With MACE-MPA-0 (machine-learned potential), we obtain for barium sulfide (BaS₂) in No. 15 a volume of the unit cell (12 atoms) of 367.9 Å³.

With LDA, we obtain for hcp Ta in P63/mmc a volume of the unit cell of 35.31 Å³ and a number of atoms in the cell of 2.

With SevenNet-0 (machine-learned potential), we obtain for thorium chromium sulfide (ThCrS₃) in No. 62 (remark: not the ground state) a cell volume (Z = 4) of 416.6 Å³ and a volume per atom of 20.83 Å³.

With LDA, we obtain for indium nitride (InN) a unit cell volume of 61.26 Å³, a number of atoms in the cell of 4 and a volume per atom of 15.31 Å³.

With r2SCAN+rVV10, we obtain for thallium titanium sulfide (Tl₂TiS₄) in No. 61 a unit cell volume of 1335 Å³ and a number of atoms in the cell of 56.

Calculations on tin mercury sulfide (SnHgS₂) in No. 2 with MACE-MPA-0 (machine-learned potential) yield a unit-cell volume (8 atoms) of 205.0 Å³ and a volume per atom of 25.62 Å³.

Calculations on CaRu₂GeAs in No. 107 with SevenNet-l3i5 (machine-learned potential) yield a conventional cell volume of 185.8 Å³ and a number of formula units Z of 2.

With r2SCAN, we obtain for post-perovskite MgGeO₃ in No. 63 a cell volume of 181.8 Å³ and a number of atoms in the cell of 20.

With r2SCAN+U, we obtain for Fe2InO4 in C2/m a cell volume of 168.6 Å³ and a number of formula units Z of 2.

Calculations on Cd₅STe₄ in No. 44 with PBEsol yield a cell volume V of 641.8 Å³, a number of formula units Z of 2 and a volume per atom of 32.09 Å³.

Calculations on the Co-Sn compound CoSn₂ in No. 140 with MACE-MPA-0 (machine-learned potential) yield a unit-cell volume (12 atoms) of 222.8 Å³ and a volume per atom of 18.57 Å³.

With r2SCAN, we obtain for Mg6SSe5 in C2/m a conventional cell volume of 479.9 Å³, a number of atoms in the cell of 24 and a volume per atom of 20.00 Å³.

With r2SCAN, we obtain for B2 RhAl in No. 221 a unit cell volume of 26.40 Å³ and a number of formula units Z of 1.

Calculations on CrBO4 in I-4 with MS1 yield a unit-cell volume (Z = 2) of 153.3 Å³.

With MS-B86bl, we obtain for barium copper gallium silicide (BaCuGaSi₂) in No. 119 a volume of the conventional unit cell of 198.2 Å³, a number of formula units Z of 2 and a volume per atom of 19.82 Å³.

Calculations on magnesium boride (MgB₂) in No. 141 with r2SCAN yield a volume of the unit cell of 112.1 Å³, a number of formula units Z of 4 and a volume per atom of 9.340 Å³.

Calculations on the Mg-Ti-Zn compound MgTiZn₆ in No. 123 with r2SCAN yield a unit-cell volume of 121.0 Å³, a number of atoms in the cell of 8 and a volume per atom of 15.13 Å³.

With PBE, we obtain for strontium zirconium tin oxide (Sr₂ZrSnO₆) in No. 87 a volume of the conventional unit cell (20 atoms) of 277.8 Å³.

With r2SCAN+rVV10, we obtain for ScBN2 in P-6m2 a volume of the conventional unit cell of 58.27 Å³ and a number of atoms in the cell of 4.

With OFR2, we obtain for the Hf-Mn-Pt-Rh compound HfMnPtRh in No. 216 a unit-cell volume (16 atoms) of 253.0 Å³ and a volume per atom of 15.81 Å³.

With B1WC, we obtain for Pb₃HgS₂Te₂ in No. 156 a unit-cell volume (8 atoms) of 282.8 Å³.

Calculations on cesium barium vanadium oxide (Cs₂BaV₄O₁₂) in No. 123 with PBEsol yield a volume of the unit cell of 368.4 Å³, a number of atoms in the cell of 19 and a volume per atom of 19.39 Å³.

With PBEsol, we obtain for titanium selenide (Ti₃Se) in No. 63 a unit cell volume (16 atoms) of 252.9 Å³.

Calculations on scandium lead sulfide (Sc₃PbS) in No. 63 with r2SCAN yield a unit cell volume (20 atoms) of 434.2 Å³.